Calculated properties

1. RhCuAl4 [I422]: PET-MAD-S 1.6 (machine-learned potential) unit cell volume 180.7 Å³, number of formula units Z 2
2. CdMgTe2 [#122]: DFT-PBE unit cell volume (16 atoms) 565.1 Å³, volume per atom 35.32 Å³
3. BaHf15O31 [#1]: DFT-r2SCAN unit-cell volume 565.9 Å³, number of formula units Z 1
4. Mo4GaAlC2 [#187]: DFT-PBEsol unit cell volume 104.1 Å³, number of formula units Z 1
5. PbSn3Te4 [Pm-3m]: r2SCAN+rVV10 unit cell volume (8 atoms) 259.0 Å³, volume per atom 32.38 Å³
6. CaPdRhP2 [I-4m2]: DFT-HSE06 unit cell volume (10 atoms) 158.8 Å³
7. ScZn4Ge2 [Pnma]: DFT-r2SCAN unit cell volume 478.2 Å³, number of atoms in the cell 28, volume per atom 17.08 Å³
8. In2Ga4TeS3Se2 [#8]: rev-vdW-DF2 unit cell volume (Z = 2) 621.1 Å³, volume per atom 25.88 Å³
9. RbAuSeS2 [#15]: DFT-PBEsol volume of the unit cell 538.2 Å³, number of formula units Z 4
10. SrTiO3 [#99]: PET-MAD-S 1.6+D3(BJ) (machine-learned potential) unit cell volume 59.02 Å³, number of formula units Z 1, volume per atom 11.80 Å³
11. Hf2SiGeO8 [#115]: DFT-PBE unit-cell volume 293.8 Å³, number of formula units Z 1
12. In5P3AsSb [#8]: DFT (LDA) volume of the conventional unit cell 540.5 Å³, number of formula units Z 2, volume per atom 27.03 Å³
13. Sr2SnRuO6 [#12]: DFT-r2SCAN cell volume (20 atoms) 255.0 Å³
14. RhPd4Ni4 [#139]: DFT-r2SCAN conventional cell volume (Z = 2) 235.4 Å³
15. Ca6BiPbN2 [#225]: AM05 unit cell volume 923.2 Å³, number of formula units Z 4
16. cubic GeTe: DFT (LDA) conventional cell volume (Z = 4) 199.5 Å³, volume per atom 24.94 Å³
17. Al10Ge2O19 [#36]: DFT-HSE06 volume of the conventional unit cell 1386 Å³, number of atoms in the cell 124, volume per atom 11.18 Å³
18. Ba2Mg3Ag [#166]: DFT-PBEsol unit cell volume (hexagonal axes) 542.5 Å³, number of formula units Z 3, volume per atom 30.14 Å³
19. HfZrAu3In3 [#42]: DFT-r2SCAN volume of the conventional unit cell 1274 Å³, number of formula units Z 8, volume per atom 19.91 Å³
20. CsRbBr2 [#225]: r2SCAN+rVV10 cell volume V 583.7 Å³, number of atoms in the cell 16, volume per atom 36.48 Å³
21. orthorhombic La2CoO4: DFT-PBEsol (remark: doubtful) volume of the unit cell (Z = 4) 362.0 Å³, volume per atom 12.93 Å³
22. Cu6SnO8 [#225]: r2SCAN+U volume of the unit cell (60 atoms) 770.4 Å³, volume per atom 12.84 Å³
23. In2GaSe3 [P1]: DFT (LDA) unit-cell volume (Z = 2) 320.5 Å³
24. Na3LiO4 [#38]: SevenNet-0 (machine-learned potential) cell volume V 225.4 Å³, number of formula units Z 2
25. La4Au3Li [#123]: PET-OMat-S (machine-learned potential) unit cell volume (8 atoms) 223.2 Å³
26. chalcopyrite MgSiP2 [#122]: DFT-r2SCAN volume of the unit cell 332.8 Å³, number of atoms in the cell 16
27. Ba7Hf(BO3)6 [#148]: DFT-r2SCAN unit cell volume (hexagonal axes) 1447 Å³, number of atoms in the cell 96
28. SmRuGe [P4/nmm]: DFT-HSE06 cell volume 132.7 Å³, number of atoms in the cell 6
29. Lu3InTe5 [#6]: r2SCAN+rVV10 cell volume V 582.7 Å³, number of atoms in the cell 18, volume per atom 32.37 Å³
30. Cu3IrIn8 [Pm-3m]: r2SCAN+SOC cell volume 251.6 Å³, number of atoms in the cell 12
31. pyrite-type MgSe2: SCAN cell volume 268.4 Å³, number of formula units Z 4
32. CdGe2O2Br2 [#12]: rVV10 cell volume V 297.3 Å³, number of atoms in the cell 14